Computed values

| compound | symmetry | method | remark | result |
|---|---|---|---|---|
| HoDy₄V₂B₆ | R-3m, No. 166 | PBE | - | unit cell volume (hexagonal axes) 622.8 Å³; number of atoms in the cell 39 |
| RbMgAgTe2 | I-4m2 | LDA | - | volume of the unit cell 291.6 Å³; number of atoms in the cell 10 |
| Fe₃CoPd₄ | P4/mmm, No. 123 | EAM (force field) | - | volume of the conventional unit cell 106.5 Å³; number of atoms in the cell 8 |
| Mo2SSe3 | P-6m2 | PET-OMat-S+D3(BJ) (machine-learned potential) | - | unit cell volume 229.8 Å³; number of formula units Z 2; volume per atom 19.15 Å³ |
| BaSrAuAs | F-43m | HSE06 | - | cell volume 478.7 Å³; number of atoms in the cell 16 |
| V₂Ga₅ | P4/mbm, No. 127 | r2SCAN | - | unit cell volume (Z = 2) 216.3 Å³ |
| RbInSe2 | I4/mcm | r2SCAN+rVV10 | - | unit cell volume 477.0 Å³; number of atoms in the cell 16; volume per atom 29.81 Å³ |
| Ni₂Sn | P6₃/mmc, No. 194 | PBEsol | - | unit cell volume (6 atoms) 80.70 Å³ |
| RbAuSe | Cmcm, No. 63 | PBEsol | - | volume of the conventional unit cell (12 atoms) 383.7 Å³ |
| ZnNiO₂ | C2/m, No. 12 | PBEsol | not the ground state | volume of the unit cell 74.66 Å³; number of formula units Z 2 |
| AgZn₂InSe₄ | I-42m, No. 121 | PBEsol | - | cell volume V 395.9 Å³; number of atoms in the cell 16 |
| α-manganese sulfate | - | r2SCAN+U | - | unit cell volume (Z = 4) 291.4 Å³; volume per atom 12.14 Å³ |